First-principles data

non-crystalline Zr0.53Sr0.47O1.17N0.24 / r2SCAN+rVV10 (remark: a learned potential made the glass) / harmonic heat capacity at 500 K: 0.493 J/g·K / harmonic heat capacity at 600 K: 0.506 J/g·K
Mg2Nb2O7 (C2/m) / hybrid DFT (HSE06) / ε_inf: 3.36 / optical index n: 1.83 / optical birefringence: 0.112 / below-gap reflectance: 0.087 / electronic part of the polarisability (αel): 15.6 Å³ per formula unit
AgGaSiSe4 (I-4) / r2SCAN+rVV10 / K0: 41 GPa
HfMo2Be9 (R-3m) / DFT (r2SCAN) / interband contribution to ε2 at 3 eV: 20 / interband contribution to ε2 at 5 eV: 7.8
ScTiFe4 (F-43m) / DFT (r2SCAN) / interband contribution to ε2 at 3 eV: 15 / interband contribution to ε2 at 5 eV: 8.3
BaSr2Sc2O6 (I4/mmm), neutral interstitial Sr (Sr_i), 33-atom cell, chemical potentials of the pure elements / DFT-PBEsol / ΔEf: 4.38 eV
CdSe (cadmium selenide) (Fm-3m), (311) surface plane, terminated by half a plane of Se over Cd / DFT (r2SCAN) / surface energy per unit area: 0.38 J m⁻²
ordered ZrW0.5Mo1.5 (R-3m) / DFT (r2SCAN) / ρλ along the c-axis: 13.23 10⁻¹⁶ Ω m²
MoMn2GaN (P4/mmm) / DFT (r2SCAN) / average volume per atom: 12.7 Å3/atom
Ta5Ru6Ge (Immm) / DFT (r2SCAN) / elastic modulus c44: 79.3 GPa / elastic modulus c55: 114 GPa / elastic modulus c66: 107 GPa
Rh2TaGe (Cmcm) / DFT (r2SCAN) / Rh-4d N(EF) per eV per Rh atom: 0.29 / Ta-5d N(EF) per eV per Ta atom: 0.43 / Ge-4s N(EF) per eV per Ge atom: 0.021 / Ge-4p N(EF) per eV per Ge atom: 0.19
I41md NbAs(001) on P21/c HfO2(10-1) / r2SCAN+rVV10 / minimum atom–atom distance between film and substrate: 1.98 Å
MoPt (Pmma), (110) surface plane, film 4.6 angstroms in thickness / MEAM (force field) / surface energy per unit area: 2.69 J m⁻²
RaSe3 (P-421m) / hybrid DFT (HSE06) / computed direct band gap: 2.04 eV / bandgap calculated with spin–orbit coupling (SOC): 1.84 eV / computed lowest direct bandgap including spin-orbit interaction: 1.94 eV
Ag2ZnSiO4 (Pc), +1% uniaxial strain along [001] / DFT-PBEsol / wavenumber of the lowest-lying optical phonon at the Brillouin zone centre (negative if imaginary): 41.08 cm-1
ScInAlN3 (P3m1), under biaxial strain of +2% in the (0001) plane / RS-DDH / computed bandgap: 2.70 eV